- Nb4V2Mo3 (P-3m1): r2SCAN (remark: metallic, and in good metals electrons carry most of the heat) carrier thermal conductivity at room temperature according to the Wiedemann–Franz law 44 W/mK, ratio of bulk modulus to shear modulus 3.03, longitudinal sound velocity 5.59 km/s, transverse wave speed cT 2.68 km/s, average sound velocity 3.01 km/s, Debye temperature 354 K, glass limit of κ_lat 0.95 W/mK
- NaCe4S5 (I4/m): r2SCAN N_5d(EF) of Ce in states/(eV·Ce atom) 0.74, N_4f(EF) of Ce in states/(eV·Ce atom) 0.55, N_3p(EF) of S in states/(eV·S atom) 0.036
- orthorhombic cesium erbium zinc selenide (CsErZnSe3) (Cmcm): r2SCAN+rVV10 (remark: 4f levels left out) energy above hull (E_hull) 0.0 meV/atom, ρ_calc 5.73 g/cm^3 [measured: density = 5.66 g/cm³ (orthorhombic, 153 K, X-ray density from lattice parameters)]
- monoclinic Rh2PtTi2Al2 intermetallic (P2_1/m), m/n superlattice, m = 2, n = 2: r2SCAN E_form -0.9 eV per atom
- half-Heusler TiPtGe (F-43m), calculated at 300 K: r2SCAN ω at 50% κph accumulation 55 cm^-1, ω at 90% κph accumulation 121 cm^-1
- stannite Cu2CdGeSe4 (I-42m), Li on Cd's site: r2SCAN with HSE06 band edges ε(0/-) − Ev 0.05 eV, Ec − ε(0/-) 0.80 eV
- orthorhombic Y3SbO7 (Cmcm), n-type conduction: HSE06 with spin–orbit coupling thermopower S with 1e+18 carriers/cm³ at room temperature -415 μV K⁻¹, thermopower S with 1e+19 carriers/cm³ at room temperature -223 μV K⁻¹, thermopower S with 1e+20 carriers/cm³ at room temperature -75 μV K⁻¹
- rhombohedral strontium magnesium copper germanide (SrMg2Cu2Ge2) (R-3m): r2SCAN E_form -0.4 eV per atom
- tetragonal V3Mn2Fe intermetallic (P4/mmm): r2SCAN DOS at EF 0.52 per eV per atom
- WC-type niobium nitride, antimony incorporated on the niobium sublattice (Sb_Nb), on 1 of 18 sublattice sites: r2SCAN density of states within about 0.4 eV of the Fermi energy 0.081 states/eV per atom
- Rb2CeSc2S6 (C2/m), at 300 K: r2SCAN+rVV10 phononic part of the thermal conductivity 2.1 W/mK, lattice contribution to thermal conductivity in the isotopically pure limit 2.1 W/mK, lattice thermal conductivity including grain-boundary scattering (100 nm grains) 1.6 W/mK, lattice thermal diffusivity (D_lat) 1.5 mm²/s, CV/V 1.41 MJ/(m³ K), anharmonic linewidth/frequency (heat-capacity-weighted, %) 1.8
- cubic YMnCo4 intermetallic (F-43m), neutral yttrium vacancy defect (v_Y), 24-site supercell: optPBE-vdW (remark: doubtful) net spin magnetisation per cell 38.94 Bohr magnetons
- orthorhombic C2H7N4NaO2 (Pnma): r2SCAN+rVV10 average Bader charge of Na 0.89 e, average Bader charge of C 0.53 e, average Bader charge of O -1.27 e, average Bader charge of N -0.50 e, average Bader charge of H 0.37 e
- I41/amd TiO2(101) on Fm-3m Cs2SnCl6(110): r2SCAN+rVV10 interfacial work of separation 0.341 J/m^2, shortest nearest-neighbor distance across the interface 2.69 Å, interface dipole (ID) 0.271 eV
- orthorhombic LaMg7Al5 intermetallic (Imm2): r2SCAN energy width ΔE of the hyperbolic window 0.00 eV, mean interband ε″ (800–2500 nm) 69
- cubic V6PtBe intermetallic (Pm-3): r2SCAN ρ_calc 8.15 g/cm^3, formation energy ΔEcp relative to the most competing phases 56 meV/atom, cohesive energy 4.96 eV per atom, density of states at the Fermi energy 1.01 per eV per atom